pyrite-type RhS2 / r2SCAN meta-GGA / relative change in magnetic moment per unit volumetric strain, (dM/M)/(dV/V): 8.83 / modulus of hydrostatic compression: 131 GPa
Li3NbO4 (P2/c), interstitial H / r2SCAN with HSE06 band edges (remark: further charges may be stable) / zero-phonon line for hole capture in charge state -1: 4.54 eV / relaxation energy for hole capture in charge state -1: 2.69 eV / mean phonon energy ħω for hole capture at q = -1: 68 meV / lower bound on the electron–phonon coupling strength (Huang–Rhys S) for hole capture at defect charge -1: 39.5 / classical barrier height Eb for nonradiative h⁺ capture at q = -1: 0.32 eV / emission peak energy for radiative hole capture in charge state -1: 1.85 eV